With HSE03, we obtain for Ca3AlO in No. 221 (uniaxially strained by +1% along [110]) a min. optical phonon freq. at Γ (imag. as negative) of 150.4 cm-1.

Calculations on CoInTeO6 in No. 149 (for T = 600 K) with r²SCAN+U yield a cubic-to-harmonic force ratio in percent at classical thermal displacements of 18, a percent of heat-carrying phonon scattering due to four-phonon processes of 7 and an off-diagonal contribution to lattice thermal conductivity in percent of 3.

Calculations on In4CrBr7 in No. 12 with r²SCAN+U+rVV10 yield a product of resistivity and electron mean free path along the least favourable axis of 373 ×10⁻¹⁶ Ω m² and a degree of transport spin polarisation of 68 %.

Calculations on W_Sb in Sr3Ga3SbSi2O14 in No. 150 with r²SCAN with HSE06 band edges yield a (0/-1) charge transition level above the VBM of 5.04 eV.

With HSE06+D3, we obtain for CO2 in P42/mnm a bulk modulus of 6 GPa. In the lab, CO2 (I, Pa-3) shows a bulk modulus of 6.1 GPa.

Calculations on K2Li2SrF7 in No. 12 with HSE06 hybrid DFT yield a theoretical smallest direct band-gap energy E_g,dir of 0.60 eV.

Calculations on Rb2LiVS4 in No. 70 with r²SCAN+rVV10 yield a m*_DOS (electrons) of 1.9 mₑ, a conduction band effective density of states N_c at room temperature of 6.4e+19 per cm³, an energy distance from the lowest conduction band to the next of 0.05 eV, an effective mass of holes of 2.1 mₑ, a DOS effective mass m*_DOS (holes) of 3.6 mₑ and an effective density of states for holes at room temperature of 1.7e+20 per cm³.

With r²SCAN+rVV10, we obtain for CsYCoS3 in No. 63 a cesium electric field gradient (V_zz) of 6.79 ×10²¹ V/m², a (V_xx − V_yy)/V_zz at the Cs site of 0.69, a magnitude of the Cs quadrupole coupling constant of 0.563 MHz, a highest-frequency Cs NQR line of 0.114 MHz, an yttrium electric field gradient (V_zz) of 3.88 ×10²¹ V/m² and a (V_xx − V_yy)/V_zz at the Y site of 0.29.

With PBEsol+SOC, we obtain for the (100) surface plane of CaCo2P2 in No. 129 (film 3.8 angstroms in thickness) a density of states within about 0.2 eV of the Fermi energy of 0.834 states/eV per atom, a maximum site-projected spin moment of 0.945 μB and a largest magnitude of the atomic orbital moment μ_L of 0.087 μB.

With r²SCAN+rVV10, we obtain for AgCdBeBS4 in No. 82 a formation energy of -0.66 eV per atom.

Calculations on electrons as charge carriers in Sr3Al3Ge2SbO14 in No. 150 with HSE06 + SOC yield a thermoelectric power (TEP) at room temperature with doping of 1e+18 per cubic centimetre of -385 μV/K, a thermoelectric power (TEP) at room temperature with doping of 1e+19 per cubic centimetre of -196 μV/K and a thermoelectric power (TEP) at room temperature with doping of 1e+20 per cubic centimetre of -60 μV/K.

Calculations on the Ga_Hf–Ga_Hf complex in HfZrO4 in No. 7 (chemically ordered alloy) with HSE06 hybrid DFT (remark: some electrons of Ga_Hf–Ga_Hf(-4) may be the host's own; some electrons of Ga_Hf(-3) may be the host's own; the host may rearrange around Ga_Hf(-3)) yield a binding energy of the complex (> 0 is attractive) for Fermi level at the conduction band minimum of -0.50 eV.

With r²SCAN + SOC, we obtain for electrons in β-MoO3 in P21/c a thermoelectric power (TEP) at 900 K with doping of 1e+18 per cubic centimetre of -734 μV/K, a thermoelectric power (TEP) at 900 K with doping of 1e+19 per cubic centimetre of -536 μV/K, a thermoelectric power (TEP) at 900 K with doping of 1e+20 per cubic centimetre of -338 μV/K and a thermoelectric power (TEP) at 900 K with doping of 1e+21 per cubic centimetre of -144 μV/K.

With r2SCAN meta-GGA, we obtain for Pd5Ga3 in No. 55 a L* (CIELAB colour) of 81, a colour parameter a* of 0.00, a CIE b* of 6 and a colour coordinate C* (CIELAB) of 6.

With r2SCAN meta-GGA, we obtain for LiPrZn2Al2 in No. 65 a room-temperature resistivity of 27.5 μΩ cm.

Calculations on tetragonal Ga2Te5(101) with a tetragonal WSi2(001) overlayer, lattice match 3 with r²SCAN+rVV10 yield a shortest interatomic distance across the interface of 2.40 angstrom and an interfacial dipole energy of 0.000120 eV.